ordered Sc₃.₅In₁.₅N in Cmmm, orthorhombic; r²SCAN; shear modulus 67.7 GPa; Young's modulus 165 GPa; Poisson ratio 0.22; density 5.11 g/cm³; hydrostatic bulk modulus 96.8 GPa; universal anisotropy index 0.15
NiYSi in P6̄m2, hexagonal; r²SCAN; shear modulus 43 GPa; Young's modulus 114 GPa
ordered Ba₀.₆₂₅Sr₀.₃₇₅ in Cmmm, orthorhombic; r²SCAN; shear modulus 6.3 GPa; Young's modulus 15.4 GPa; Poisson ratio 0.23; density 3.22 g/cm³; hydrostatic bulk modulus 9.5 GPa; universal anisotropy index 2.2
antiperovskite Mg₃SbN; r²SCAN; shear modulus 68 GPa; Young's modulus 162 GPa
V₂NbTaLa₂Ca₂O₁₂ in Pc, monoclinic; r2SCAN+U; shear modulus 80 GPa; Young's modulus 205 GPa
Co₁₂Hf₂Si₇ in P6̄, hexagonal; r²SCAN; shear modulus 99.1 GPa; Young's modulus 258 GPa; Poisson ratio 0.30; density 8.45 g/cm³; hydrostatic bulk modulus 214 GPa; universal anisotropy index 0.30
ordered Mg₀.₇₅Zn₀.₂₅O in Pm3̄m, cubic; r²SCAN; shear modulus 120 GPa; Young's modulus 293 GPa
N2TeS2 in C2/m; r2SCAN+rVV10; shear modulus 10.6 GPa; Young's modulus 26.2 GPa; Poisson ratio 0.24; density 3.10 g/cm³; hydrostatic bulk modulus 11.3 GPa; universal anisotropy index 7.5
Nb3Rh2Pt in P4/mmm; r²SCAN; shear modulus 90.4 GPa; Young's modulus 241 GPa; Poisson ratio 0.33; density 11.9 g/cm³; hydrostatic bulk modulus 241 GPa; universal anisotropy index 1.7
AlInCr₄C₂ in P6̄m2, hexagonal; r²SCAN; shear modulus 88.0 GPa; Young's modulus 212 GPa; Poisson ratio 0.20; density 6.13 g/cm³; hydrostatic bulk modulus 119 GPa; universal anisotropy index 0.03
IrCrGaO₆ in P4₂nm, tetragonal; r2SCAN+U; shear modulus 108 GPa; Young's modulus 280 GPa; Poisson ratio 0.30; density 7.49 g/cm³; hydrostatic bulk modulus 232 GPa; universal anisotropy index 1.7
La₄SiAs₂Se in P2/m, monoclinic; r2SCAN+rVV10; shear modulus 40.4 GPa; Young's modulus 101 GPa; Poisson ratio 0.25; density 5.74 g/cm³; hydrostatic bulk modulus 68.2 GPa; universal anisotropy index 1.0
Hf₄ScN₅ in R3̄m, rhombohedral; r²SCAN; shear modulus 168 GPa; Young's modulus 416 GPa; Poisson ratio 0.24; density 11.9 g/cm³; hydrostatic bulk modulus 267 GPa; universal anisotropy index 0.25
MnMg₃Te₄ in P4̄m2, tetragonal; r2SCAN+rVV10; shear modulus 12.8 GPa; Young's modulus 34.7 GPa; Poisson ratio 0.35; density 4.04 g/cm³; hydrostatic bulk modulus 39.5 GPa; universal anisotropy index 0.95
V₆MnMg₇O₁₄ in R3̄, rhombohedral; r2SCAN+U; shear modulus 117 GPa; Young's modulus 287 GPa
Ta4Cr in I4/m; r²SCAN; shear modulus 58.4 GPa; Young's modulus 160 GPa; Poisson ratio 0.37; density 15.3 g/cm³; hydrostatic bulk modulus 210 GPa; universal anisotropy index 0.13
UNiBa₂O₆ in Fm3̄m, cubic; r²SCAN; shear modulus 59 GPa; Young's modulus 152 GPa
Y2AgAuO4 in P-6m2; r²SCAN; shear modulus 29.4 GPa; Young's modulus 81.4 GPa; Poisson ratio 0.39; density 6.88 g/cm³; hydrostatic bulk modulus 117 GPa; universal anisotropy index 6.7
Ga₂RhY in Cmcm, orthorhombic; r²SCAN; shear modulus 27.5 GPa; Young's modulus 76.0 GPa; Poisson ratio 0.38; density 7.61 g/cm³; hydrostatic bulk modulus 102 GPa; universal anisotropy index 8.4
Pd2CuAg in P4/mmm; r²SCAN; shear modulus 39.7 GPa; Young's modulus 110 GPa; Poisson ratio 0.38; density 10.9 g/cm³; hydrostatic bulk modulus 153 GPa; universal anisotropy index 4.5
zuktamrurite (FeP₂); r²SCAN; shear modulus 170 GPa; Young's modulus 392 GPa
Sn₃CaBa in Cmce, orthorhombic; r²SCAN; shear modulus 21.3 GPa; Young's modulus 52.8 GPa; Poisson ratio 0.24; density 5.34 g/cm³; hydrostatic bulk modulus 33.5 GPa; universal anisotropy index 0.10
Tl2Sb3AsO12 in P312; r2SCAN+rVV10; shear modulus 44 GPa; Young's modulus 117 GPa
ZnI₂O₆ in P2₁/c, monoclinic; r2SCAN+rVV10; shear modulus 20 GPa; Young's modulus 51 GPa
IrRh₂Y₃ in P3̄m1, trigonal; r²SCAN; shear modulus 37.1 GPa; Young's modulus 101 GPa; Poisson ratio 0.36; density 9.24 g/cm³; hydrostatic bulk modulus 124 GPa; universal anisotropy index 0.21
Y₄Ge₃ in I4̄3d, cubic; r²SCAN; shear modulus 46.2 GPa; Young's modulus 114 GPa; Poisson ratio 0.23; density 5.50 g/cm³; hydrostatic bulk modulus 71.5 GPa; universal anisotropy index 0.28
SnV3O8 in P1; r2SCAN+U; shear modulus 99 GPa; Young's modulus 257 GPa
La₄As₂PSe in P2/m, monoclinic; r2SCAN+rVV10; shear modulus 44.8 GPa; Young's modulus 112 GPa; Poisson ratio 0.25; density 5.91 g/cm³; hydrostatic bulk modulus 75.2 GPa; universal anisotropy index 1.0
Mo₂Ca₅N₇ in P1̄, triclinic; r²SCAN; shear modulus 41.8 GPa; Young's modulus 108 GPa; Poisson ratio 0.29; density 3.71 g/cm³; hydrostatic bulk modulus 82.4 GPa; universal anisotropy index 0.49
cubic perovskite CuLaO₃; r²SCAN; shear modulus 110 GPa; Young's modulus 277 GPa; Poisson ratio 0.26; density 7.34 g/cm³; hydrostatic bulk modulus 194 GPa; universal anisotropy index 0.11
Ru₆Mo₂B in Fm3̄m, cubic; r²SCAN; shear modulus 162 GPa; Young's modulus 413 GPa; Poisson ratio 0.27; density 11.2 g/cm³; hydrostatic bulk modulus 304 GPa; universal anisotropy index 0.05
ordered Ga₀.₂₅Al₀.₇₅N in P4̄3m, cubic; r²SCAN; shear modulus 126 GPa; Young's modulus 315 GPa